PBEsol gives Al6 Nb1 W1 (#65) an elastic Debye temperature of 535.9 K. PBEsol gives zinc-blende GaSb (uniaxial [001] strain of -3%) an elastic Debye temperature of 254.3 K. As measured, unstrained GaSb (F-43m) has a Debye temperature of 266 K (referred to 0 K). LAK gives Ga1 N2 Y1 (#115) an elastic Debye temperature of 370.8 K. PBEsol predicts that Sn2GeSi (P-4m2) (+1.2% biaxial strain in the (001) plane) has an elastic Debye temperature of 283.6 K.